When the (100) surface plane of AgMg3Sr4 [P4/mmm] (a half layer of Sr termination above Mg3Ag) is calculated with r²SCAN, the tensile surface stress averaged over directions is 0.4 N/m.
When the (100) surface plane of Au2Y3 [P4/mbm] (a half layer of Y termination above Au) is calculated with r²SCAN, the tensile surface stress averaged over directions is 0.4 N/m.
We ran r²SCAN on the (0001) surface plane of Au2Ba3 [R-3] (a half layer of Ba termination above 3 Ba) and found that its tensile surface stress averaged over directions is 0.5 N/m.
When the (100) surface plane of GaIr2LaP [P4/nmm] (GaIr2LaP termination above GaIr2LaP) is calculated with r²SCAN, the tensile surface stress averaged over directions is 3.0 N/m.
When the (112) surface plane of NiBiO3 [P-1] (O termination above O and 2 O) is calculated with r2SCAN+U, the tensile surface stress averaged over directions is 1.1 N/m.
We ran r²SCAN on the (001) surface of ThCr2Si2-type BaRh2As2 [I4/mmm] (ending in half a plane of Ba over As) and found that its tensile surface stress averaged over directions is 0.7 N/m.
We ran r2SCAN+rVV10 on the (001) surface plane of BiTeS [C2/m] (Bi termination above TeS) and found that its tensile surface stress averaged over directions is 0.0 N/m.
When the (10-11) surface plane of Sn3Co2Te3 [R-3] (a half layer of Sn2Te2 termination above SnTe2) is calculated with r²SCAN, the tensile surface stress averaged over directions is 0.1 N/m.
When the (110) surface plane of MoSc2O6 [P4_2/mnm] (O termination above 2 O) is calculated with r²SCAN, the tensile surface stress averaged over directions is 1.2 N/m.
When the (010) surface plane of Fe3Sr8N8 [C2/m] (Fe3Sr8N8 termination above Fe3Sr8N8) is calculated with r²SCAN, the tensile surface stress averaged over directions is 1.1 N/m.
When the (10-10) surface of YZnSn [P63/mmc] (ending in half a plane of Y over ZnSn) is calculated with r²SCAN, the tensile surface stress averaged over directions is 1.2 N/m.
We ran r2SCAN+rVV10 on the (010) surface plane of C5H6O6U [P2_1/c] (H termination above H, H, HC (out of H3C), O, O (out of CO), a half layer of C, a half layer of C, a half layer of C, C (out of CO), 2 H (out of H3C), 2 O and O) and found that its tensile surface stress averaged over directions is 0.3 N/m.